First-principles data

Crystal  Symmetry  Functional  Result
ordered CuSe0.5Te0.5  P-6m2  DFT-PBEsol  volume of the conventional unit cell (4 atoms) 72.22 Å³; volume per atom 18.05 Å³
MoCr3C2  P-3m1  DFT-r2SCAN  volume of the conventional unit cell (Z = 2) 130.0 Å³
Tb3Hf2B10  P6/mmm  DFT-PBE  volume of the conventional unit cell (Z = 1) 168.9 Å³; volume per atom 11.26 Å³
Ta3Ru3Ga2  R3m  HSEsol  volume of the conventional unit cell (hexagonal axes, 24 atoms) 356.3 Å³
PdTe5  C2/m  TM  volume of the conventional unit cell 333.4 Å³; number of atoms in the cell 12
Au5Ag2  C2/c  DFT-r2SCAN  volume of the conventional unit cell (28 atoms) 489.8 Å³; volume per atom 17.49 Å³
MgAg2GeSe4  I-42m  r2SCANh  volume of the conventional unit cell (16 atoms) 413.0 Å³; volume per atom 25.81 Å³
GeSnO2  Imma  DFT-PBE  volume of the conventional unit cell (16 atoms) 275.2 Å³